DFT results

Fe2Ge [P-62m] / r2SCAN+DMFT at 600 K with a fixed double counting, paramagnetic, from the conductivity under 0.5 eV / DMFT plasma frequency from the optical conductivity below 0.5 eV: 3.81 eV
ordered Mg0.5Zn0.5Te [R3m], +1.5% biaxial strain in the (0001) plane / r²SCAN / mean atomic volume: 31.7 Å^3/atom
Sn4Sr4O11 [Pm] / r2SCAN + SOC (remark: The undoped crystal's own electrons and holes change the coefficient by 10 μV/K or more up to 10¹⁹ per cm³ at 600 K and up to 10²⁰ at 900 K, and the second set's often at heavier doping and lower temperature too. Those values, of which some even have their sign reversed, hang on the gap, and on giving electrons and holes the same relaxation time. r2SCAN usually makes a gap too narrow. HSE06 gives these bands a gap of 0.64 eV) / thermoelectric power of the undoped crystal at room temperature: -294 uV/K / thermoelectric power of the undoped crystal at 600 K: -176 uV/K / thermoelectric power of the undoped crystal at 900 K: -140 uV/K
Ag2Pd3Mg [P-3m1] / PBEsol / softest optical mode frequency at q = 0 (negative if unstable): 89.66 cm^-1
ZnPd2Hf [Fm-3m] / r²SCAN / occupation n_5d per Hf atom: 3.0 / band center ε_5d − E_F of occupied Hf states: -3.03 eV / occupation n_4d per Pd atom: 9.3 / band center ε_4d − E_F of occupied Pd states: -3.78 eV / occupation n_3d per Zn atom: 10 / band center ε_3d − E_F of occupied Zn states: -7.35 eV
SnNbHf [Cmce] / r²SCAN / mass density: 10.34 g/cm³ / formation energy with respect to competing phases: -3 meV/atom / crystal binding energy relative to isolated atoms: 5.70 eV per atom / D(E_F): 0.43 per eV per atom
ordered Cs0.5Rb0.5NaZr0.5Ti0.5O3 [Amm2] / r²SCAN / average distance from Zr to its 5 nearest neighbors: 2.049 Å
zinc-blende cadmium telluride [F-43m], on the r2SCAN+rVV10 structure / RPA / bulk elastic modulus: 43 GPa [lab value: bulk modulus = 42 GPa (zincblende)]